Computed values

Within DFT-PBEsol, KNCO in R3m, no. 160 is found to have a unit cell volume (hexagonal axes) of 236.7 Å³ and a number of formula units Z of 3.